Calculated properties

At the PBE level, Tc2SrO8 (space group I4/m, #87) shows a unit cell volume (22 atoms) of 488.0 Å³ and a volume per atom of 22.18 Å³.

According to r2SCAN, SnTiF6 (space group Fm-3m) has a unit cell volume of 619.5 Å³ and a number of atoms in the cell of 32.

At the MACE-MPA-0 (machine-learned potential) level, CoLaBC (space group Cc, #9) shows a unit cell volume (Z = 4) of 224.6 Å³.

At the r2SCAN level, Ag3Pt2 (space group I4/mmm, #139) shows a unit cell volume (10 atoms) of 163.2 Å³.

At the HSE06 level, Bi8Ni8TiPr7 (space group F-43m, #216) shows a unit cell volume (96 atoms) of 2262 Å³ and a volume per atom of 23.56 Å³.

At the r²SCAN+U level, Bi2Mg8O11 (space group Aem2) shows a unit cell volume (Z = 4) of 940.8 Å³.

At the BLYP level, ZnMg2O3 (space group P-3m1, #164) shows a unit cell volume (Z = 2) of 143.0 Å³ and a volume per atom of 11.91 Å³.

At the r2SCAN level, MoCsSO6 (space group P312, #149) shows a unit cell volume (Z = 1) of 141.8 Å³.